Formula & Theory & Remark & Result & expt. \\
\hline
V on top of BeTe (110) & r²SCAN with HSE06 band edges & this method failed a lab check: a barrier's change between two contacts on one III–V crystal; this method failed a lab check: a barrier's change between two nitrides or other such compounds on Si or Ge & n-SBH 1.23 eV; p-SBH 1.18 eV & - \\
YCu$_5$ on top of AlN (10$\bar{1}$0) & r²SCAN with HSE06 band edges & this method failed its lab check & n-SBH 2.50 eV; p-SBH 3.11 eV & - \\
TiGe$_2$ on top of Ga$_2$AsP (001) & r²SCAN with HSE06 band edges & this method failed a lab check: a barrier's change between two contacts on one III–V crystal; this method failed a lab check: a barrier's change between two nitrides or other such compounds on Si or Ge & n-SBH 0.83 eV; p-SBH 0.98 eV & - \\
film of α2-Ti$_3$Al (0001) on hexagonal Li$_3$P (0001) & r²SCAN+rVV10 with HSE06 band edges & this method failed a lab check: a barrier's change between two metals on one substrate & n-SBH -0.300 eV; p-SBH 1.59 eV & - \\
P4/mmm NbIr(110) on Imma Zn2SnO4(001) [spinel (100)] & r²SCAN+rVV10 with HSE06 band edges & this method failed a lab check: a barrier's change between two metals on one substrate & n-SBH -0.0392 eV; p-SBH 2.85 eV & - \\
TaCr$_2$ on top of 4H-SiC (000$\bar{1}$) & r²SCAN with HSE06 band edges & this method failed its lab check & n-SBH 1.56 eV; p-SBH 1.58 eV & - \\
film of trigonal PtSe$_2$ (0001) on zircon-type NbBO$_4$ (100) & r²SCAN+rVV10 with HSE06 band edges & this method failed a lab check: a barrier's change between two metals on one substrate & n-SBH 0.52 eV; p-SBH 3.78 eV & - \\
Fm-3m TiN(100) on I4/mmm Sr2TiO4(001) & r²SCAN+rVV10 with HSE06 band edges & this method failed a lab check: a barrier's change between two metals on one substrate & n-SBH 0.16 eV; p-SBH 3.37 eV & - \\
film of CsCl-type TbZn (111) on palmierite-type Ba$_3$V$_2$O$_8$ (0001) & r²SCAN+rVV10 with HSE06 band edges & this method failed a lab check: a barrier's change between two metals on one substrate; 4f levels left out & n-SBH 0.48 eV; p-SBH 4.86 eV & - \\
film of trigonal Ta$_2$C (01$\bar{1}$1) on hexagonal InN (11$\bar{2}$0) & r²SCAN+rVV10 with HSE06 band edges & this method failed a lab check: a barrier's change between two metals on one substrate & n-SBH -0.737 eV; p-SBH 1.42 eV & - \\
Cu on CdS(000-1) & r²SCAN with HSE06 band edges & this method failed a lab check: a barrier's change between two contacts on one III–V crystal; this method failed a lab check: a barrier's change between two nitrides or other such compounds on Si or Ge & n-SBH 0.29 eV; p-SBH 1.87 eV & Cu on CdS: Schottky barrier for electrons 0.5 eV (300 K, n-type; average where reported values spread) \\
film of tetragonal BaNb$_7$O$_9$ (001) on TiO$_2$ (100) (P4$_2$/mnm) & r²SCAN+rVV10 with HSE06 band edges & this method failed a lab check: a barrier's change between two metals on one substrate & n-SBH 0.462 eV; p-SBH 2.91 eV & - \\
TiSi on top of GaP (001) & r²SCAN with HSE06 band edges & this method failed a lab check: a barrier's change between two contacts on one III–V crystal; this method failed a lab check: a barrier's change between two nitrides or other such compounds on Si or Ge & n-SBH 1.07 eV; p-SBH 1.16 eV & - \\
film of fcc Cu (111) on monoclinic YTaO$_4$ (010) & r²SCAN+rVV10 with HSE06 band edges & this method failed a lab check: a barrier's change between two metals on one substrate & n-SBH 1.03 eV; p-SBH 4.60 eV & - \\
I4/mmm NbGa3(001) on Fm-3m CaF2(110) & r²SCAN+rVV10 with HSE06 band edges & this method failed a lab check: a barrier's change between two metals on one substrate & n-SBH 3.42 eV; p-SBH 6.08 eV & - \\
film of fcc Au (111) on monoclinic PbTi$_3$O$_7$ (001) & r²SCAN+rVV10 with HSE06 band edges & this method failed a lab check: a barrier's change between two metals on one substrate & n-SBH 1.37 eV; p-SBH 1.92 eV & - \\
film of monoclinic Pd$_5$B$_2$ (201) on tetragonal SnO$_2$ (101), lattice match 4 & r²SCAN+rVV10 with HSE06 band edges & this method failed a lab check: a barrier's change between two metals on one substrate & n-SBH -0.101 eV; p-SBH 2.95 eV & - \\
4H-SiC/a-Ta$_{0.9}$La$_{0.1}$O$_{1.75}$N$_{0.44}$ interface & r²SCAN with hybrid band edges & a learned potential made the glass; this method failed a lab check: barrier for electrons & CBO (Ta$_{0.9}$La$_{0.1}$O$_{1.75}$N$_{0.44}$ − 4H-SiC) -0.028 eV & - \\
film of fcc Al (111) on orthorhombic BeSiN$_2$ (010) & r²SCAN+rVV10 with HSE06 band edges & this method failed a lab check: a barrier's change between two metals on one substrate & n-SBH 2.78 eV; p-SBH 3.73 eV & - \\
film of orthorhombic Pd$_2$B (010) on zircon-type HfSiO$_4$ (110) & r²SCAN+rVV10 with HSE06 band edges & this method failed a lab check: a barrier's change between two metals on one substrate & n-SBH 2.14 eV; p-SBH 5.15 eV & - \\
film of orthorhombic CoGe$_2$ (110) on tetragonal PdSe (001) & r²SCAN+rVV10 with HSE06 band edges & this method failed a lab check: a barrier's change between two metals on one substrate & n-SBH 0.19 eV; p-SBH 0.72 eV & - \\
film of cubic AcH$_2$ (110) on cubic ZnSe (110) & r²SCAN+rVV10 with HSE06 band edges & this method failed a lab check: a barrier's change between two metals on one substrate & n-SBH -0.06 eV; p-SBH 2.40 eV & - \\
Be on top of AlGaSb$_2$ (001) & r²SCAN with HSE06 band edges & this method failed a lab check: a barrier's change between two contacts on one III–V crystal; this method failed a lab check: a barrier's change between two nitrides or other such compounds on Si or Ge & n-SBH 0.416 eV; p-SBH 0.432 eV & - \\
film of fcc Pt (100) on orthorhombic Bi$_2$GeO$_5$ (110) & r²SCAN+rVV10 with HSE06 band edges & this method failed a lab check: a barrier's change between two metals on one substrate & n-SBH 1.86 eV; p-SBH 1.67 eV & - \\
VB on top of CdS (0001) & r²SCAN with HSE06 band edges & this method failed its lab check & n-SBH -0.31 eV; p-SBH 2.47 eV & - \\
Fm-3m ZrN(100) on Fm-3m Tl2PtCl6(100) & r²SCAN+rVV10 with HSE06 band edges & this method failed a lab check: a barrier's change between two metals on one substrate & n-SBH 0.620 eV; p-SBH 1.94 eV & - \\
VPt$_3$ on top of InGaP$_2$ (001) & r²SCAN with HSE06 band edges & this method failed its lab check & n-SBH 0.67 eV; p-SBH 1.07 eV & - \\
film of hexagonal Ti$_2$AlC (0001) on hexagonal BN (0001) & r²SCAN+rVV10 with HSE06 band edges & this method failed a lab check: a barrier's change between two metals on one substrate & n-SBH 1.87 eV; p-SBH 3.65 eV & - \\
film of fcc Al (110) on tetragonal CuGaS$_2$ (101) & r²SCAN+rVV10 with HSE06 band edges & this method failed a lab check: a barrier's change between two metals on one substrate & n-SBH 1.02 eV; p-SBH 1.16 eV & - \\
HfGa3 on AlSb(110) & r²SCAN with HSE06 band edges & this method failed its lab check & n-SBH 1.00 eV; p-SBH 0.57 eV & - \\
Ca on top of AlN (0001) & r²SCAN with HSE06 band edges & this method failed its lab check & n-SBH 2.46 eV; p-SBH 3.15 eV & - \\
film of bcc Nb (110) on sillenite Bi$_{12}$SiO$_{20}$ (110) & r²SCAN+rVV10 with HSE06 band edges & this method failed a lab check: a barrier's change between two metals on one substrate & n-SBH 1.01 eV; p-SBH 2.36 eV & - \\